GaInO3 II by SCAN+rVV10 => cell volume (10 atoms) 114.5 Å³, volume per atom 11.45 Å³
Np2Ir2Si (I4/mmm) by r2SCAN => volume of the conventional unit cell 198.4 Å³, number of atoms in the cell 10, volume per atom 19.84 Å³
Ta4GeSi7 (P4mm) by HSE12s+SOC => volume of the unit cell 175.4 Å³, number of formula units Z 1
ZnRh2Nb (P4/mmm) by PET-MAD-S 1.6 (machine-learned potential) => cell volume V 58.36 Å³, number of formula units Z 1
lanthanum monotelluride (LaTe) (P63/mmc) by r2SCAN+rVV10 => volume of the unit cell (Z = 2) 135.6 Å³, volume per atom 33.91 Å³
GeSiC2 (P3m1) by r2SCAN => unit cell volume 184.0 Å³, number of formula units Z 4
SnPb4Se5 (I4/mmm) by PBE => cell volume V (20 atoms) 599.0 Å³
Ba12V4O19 (C2/m) by r2SCAN => unit-cell volume (70 atoms) 1254 Å³
Pt6BaB4 (P-3m1) by r2SCAN => unit cell volume (Z = 1) 176.2 Å³
BST 50/50 (BaSrTi2O6) (Pmm2) by r2SCAN+rVV10 => volume of the conventional unit cell 123.2 Å³, number of atoms in the cell 10
Hg3MgO4 (Cmmm) by SevenNet-l3i5 (machine-learned potential) => volume of the unit cell 223.4 Å³, number of formula units Z 2
orthorhombic perovskite lanthanum scandium oxide by PET-OMat-S (machine-learned potential) => unit cell volume (Z = 4) 271.4 Å³, volume per atom 13.57 Å³
Ta2Sr3O8 (R-3m) by mBEEF => cell volume (hexagonal axes, 39 atoms) 628.0 Å³, volume per atom 16.10 Å³
Ni3Sr2O5 (Immm) by PBEsol => cell volume V 236.4 Å³, number of formula units Z 2
X1-lanthanum monosilicate by HSE06 => unit cell volume (Z = 4) 470.4 Å³
NaMnHf2F11 (C2/m) by PBE+U => volume of the conventional unit cell (30 atoms) 450.6 Å³, volume per atom 15.02 Å³